We ran LDA on the point defect V_Pd^0 in trigonal Pd2NiTe6 (P-31m, #162) (27-atom supercell, elemental reference states) (remark: doubtful: it includes the strain energy of another functional's geometry) and found that its energy of formation is 1.7 eV. We ran SG4 on a (001)-oriented film of Ti5WRu6 (≈13-Å-thick layer, film plane {110} in the underlying cubic frame, outermost Ru exchanged for Rh) and found that its computed bandgap is 0.0 eV. We ran r²SCAN on tetragonal Y2IrAl4Ge2 (I4/mmm, #139) and found that its (1/ρ)(dρ/dT) at room temperature is 0.37 % per K, its ρ(77 K) is 4.0 micro-ohm cm, its 8 nm wire resistivity at room temperature along the best of three axes is 39 micro-ohm cm, its 300 K current-weighted mean free path of conduction electrons is 11 nm, its Drude relaxation time at room temperature is 17 fs and its Wiedemann–Franz electronic thermal conductivity at room temperature is 27 W/mK. We ran HSE06 on CaIrRuSn2 (I-4m2) and found that its C33 is 163.1 GPa, its C44 is 22.84 GPa, its Hill-averaged Poisson ratio is 0.337, its longitudinal wave velocity of the polycrystalline aggregate is 4.173 km/s, its transverse elastic wave velocity in the polycrystal is 2.070 km/s and its Debye temperature from elastic wave velocities is 248.0 K. We ran r²SCAN on L12 CrPt3 (100) (terminated by 2 Pt, with CrPt beneath and, on the other side, CrPt-terminated, with 2 Pt and CrPt beneath) and found that its mean surface energy γ is 2.22 J/m² and its mean direction-averaged surface stress (tensile positive) is 2.1 N/m. We ran r²SCAN+rVV10 on monoclinic AgSnSb2Te4 (P2/m, #10) and found that its average net Bader charge per Ag atom is 0.17 e, its average net Bader charge per Sn atom is 0.59 e, its average net Bader charge per Sb atom is 0.47 e and its average net Bader charge per Te atom is -0.42 e. We ran rVV10 on orthorhombic Ba2Sc2AsP (Imma, #74) and found that its computed bandgap is 0.0 eV. When holes in rhombohedral Na3SmBr6 (R-3, #148) is calculated with HSE06, the Seebeck coefficient at room temperature and a carrier concentration of 1e+18 cm⁻³ is 740 μV/K, the Seebeck coefficient at room temperature and a carrier concentration of 1e+19 cm⁻³ is 542 μV/K, the Seebeck coefficient at room temperature and a carrier concentration of 1e+20 cm⁻³ is 344 μV/K and the Seebeck coefficient at room temperature and a carrier concentration of 1e+21 cm⁻³ is 151 μV/K. When monoclinic LaNI (C2/m, #12) is calculated with r²SCAN+rVV10, the m_dh* is 5.0 m0, the hole effective density of states (Nv) at room temperature is 2.8e+20 cm^-3 and the energy spacing of the two uppermost valence bands is 1.29 eV. When the (H_i + V_N) complex in zinc-blende BN is calculated with HSE06 (remark: the atom fills the vacancy; v_N–H_i can rearrange into a lower defect; v_N can rearrange into a lower defect), the association energy (energy released on pairing) for V_N^+ + H_i^+ -> (V_N-H_i)^2+ is 3.27 eV. When monoclinic InSbS3 (C2/m, #12) (+1% equibiaxial strain in (100), other strain components zero) is calculated with rVV10 (remark: without LO-TO splitting), the top zone-centre optical mode is 291 cm⁻¹. When rhombohedral RbFeF6 (R-3m, #166) (120° spin spiral) is calculated with PBEsol, the magnetic moment is 0.0 μB/atom. We ran PBEsol on monoclinic Nb6Cr (C2/m, #12) and found that its density of states N(E) averaged over approximately E_F ± 0.2 eV is 1.264 states/eV per atom. When tetragonal ZrTi2In4 (I4/mmm, #139) is calculated with r²SCAN, the ω_p is 3.05 eV, the square root of the mean-square Fermi velocity is 3.29 ×10⁵ m/s, the interconnect figure of merit ρλ is 19.1 ×10⁻¹⁶ Ω m², the minimum unscreened plasma frequency is 3.01 eV, the largest principal plasma frequency is 3.13 eV and the resistivity × MFP along the best axis is 18.4 ×10⁻¹⁶ Ω m². When orthorhombic NaCu2NbS4 (Ama2, #40) is calculated with r²SCAN, the magnetic moment is 0.0 μB/atom. We ran r²SCAN with HSE06 band edges on largely disordered LaTi on an a-ZrO2 substrate, interfacial oxygen 7 nm⁻² (remark: a learned potential made the glass; doubtful) and found that its p-type barrier height is 4.439 eV.